Computed values

triclinic BaZn2(BO3)2 (P-1, triclinic) by r2SCAN -> first moment of the normalized barium partial phonon density of states 92 cm⁻¹, first moment of the normalized zinc partial phonon density of states 185 cm⁻¹, first moment of the normalized boron partial phonon density of states 895 cm⁻¹, first moment of the normalized oxygen partial phonon density of states 477 cm⁻¹
Mg14MnVO16 (Pmmm) by r2SCAN+U -> formation energy per atom -2.91 eV atom⁻¹
tetragonal ordered SnS0.2Se0.8 (I4/m, tetragonal) by LDA (remark: doubtful: it includes the strain energy of another functional's geometry) -> formation energy per atom -0.45 eV atom⁻¹
monoclinic Na3Yb2CrO6 (C2/m, monoclinic) by r2SCAN+U -> hole eff. mass (a direction) 6.1 mₑ, hole effective mass along b 6.2 mₑ